We ran r²SCAN+SOC on Ag₆TaVS₈ in P4̄m2, tetragonal (remark: The undoped crystal's own electrons and holes change the coefficient by 10 μV/K or more up to 10¹⁸ per cm³ at 900 K, and the second set's often at heavier doping and lower temperature too. Those values hang on the gap, and on giving electrons and holes the same relaxation time. r2SCAN usually makes a gap too narrow. HSE06 gives these bands a gap of 1.84 eV) and found that its Seebeck coefficient at zero doping and 600 K with 1/τ(E) ∝ DOS(E) is 811 μV K⁻¹ and its Seebeck coefficient at zero doping and 900 K with 1/τ(E) ∝ DOS(E) is 570 μV K⁻¹. We ran r²SCAN+SOC on As2SeS2 in R-3m (remark: The undoped crystal's own electrons and holes change the coefficient by 10 μV/K or more up to 10¹⁹ per cm³ at 900 K, and the second set's often at heavier doping and lower temperature too. Those values hang on the gap, and on giving electrons and holes the same relaxation time. r2SCAN usually makes a gap too narrow. HSE06 gives these bands a gap of 1.16 eV) and found that its Seebeck coefficient at zero doping and 600 K with 1/τ(E) ∝ DOS(E) is -582 μV K⁻¹ and its Seebeck coefficient at zero doping and 900 K with 1/τ(E) ∝ DOS(E) is -370 μV K⁻¹. When Ta₂PtSe₇ in C2/m, monoclinic is calculated with r²SCAN+SOC (remark: The undoped crystal's own electrons and holes change the coefficient by 10 μV/K or more up to 10²⁰ per cm³ at 300 K, up to 10²¹ at 600 K and up to 10²¹ at 900 K, and the second set's often at heavier doping and lower temperature too. Those values, of which some even have their sign reversed, hang on the overlap, and on giving electrons and holes the same relaxation time. r2SCAN can close a real gap. HSE06 gives these bands no gap), the Seebeck coefficient at zero doping and 300 K with 1/τ(E) ∝ DOS(E) is -8 μV K⁻¹, the Seebeck coefficient at zero doping and 600 K with 1/τ(E) ∝ DOS(E) is -14 μV K⁻¹ and the Seebeck coefficient at zero doping and 900 K with 1/τ(E) ∝ DOS(E) is -25 μV K⁻¹. When BaGe in Cmcm, orthorhombic is calculated with r²SCAN+SOC (remark: The undoped crystal's own electrons and holes change the coefficient by 10 μV/K or more up to 10²⁰ per cm³ at 300 K, up to 10²¹ at 600 K and up to 10²¹ at 900 K, and the second set's often at heavier doping and lower temperature too. Those values, of which some even have their sign reversed, hang on the overlap, and on giving electrons and holes the same relaxation time. r2SCAN can close a real gap. HSE06 gives these bands no gap), the Seebeck coefficient at zero doping and 300 K with 1/τ(E) ∝ DOS(E) is 42 μV K⁻¹, the Seebeck coefficient at zero doping and 600 K with 1/τ(E) ∝ DOS(E) is 51 μV K⁻¹ and the Seebeck coefficient at zero doping and 900 K with 1/τ(E) ∝ DOS(E) is 45 μV K⁻¹. We ran r²SCAN+SOC on Cu₃VTe₂S₂ in Cmm2, orthorhombic (remark: The undoped crystal's own electrons and holes change the coefficient by 10 μV/K or more up to 10¹⁸ per cm³ at 600 K and up to 10¹⁹ at 900 K, and the second set's often at heavier doping and lower temperature too. Those values hang on the gap, and on giving electrons and holes the same relaxation time. r2SCAN usually makes a gap too narrow) and found that its Seebeck coefficient at zero doping and 600 K with 1/τ(E) ∝ DOS(E) is 530 μV K⁻¹ and its Seebeck coefficient at zero doping and 900 K with 1/τ(E) ∝ DOS(E) is 350 μV K⁻¹. We ran HSE06+SOC on Ge2TeSe in Pmc21 and found that its Seebeck coefficient at zero doping and 600 K with 1/τ(E) ∝ DOS(E) is -37 μV K⁻¹ and its Seebeck coefficient at zero doping and 900 K with 1/τ(E) ∝ DOS(E) is -51 μV K⁻¹. When AuScSnTe₃ in P2₁/m, monoclinic is calculated with r²SCAN+SOC (remark: The undoped crystal's own electrons and holes change the coefficient by 10 μV/K or more up to 10¹⁹ per cm³ at 600 K and up to 10²⁰ at 900 K, and the second set's often at heavier doping and lower temperature too. Those values hang on the gap, and on giving electrons and holes the same relaxation time. r2SCAN usually makes a gap too narrow. HSE06 gives these bands a gap of 0.54 eV), the Seebeck coefficient at zero doping and 300 K with 1/τ(E) ∝ DOS(E) is -150 μV K⁻¹, the Seebeck coefficient at zero doping and 600 K with 1/τ(E) ∝ DOS(E) is 1 μV K⁻¹ and the Seebeck coefficient at zero doping and 900 K with 1/τ(E) ∝ DOS(E) is 55 μV K⁻¹. When BaAgSeF in P4/nmm, tetragonal is calculated with r²SCAN+SOC, the Seebeck coefficient at zero doping and 900 K with 1/τ(E) ∝ DOS(E) is -898 μV K⁻¹.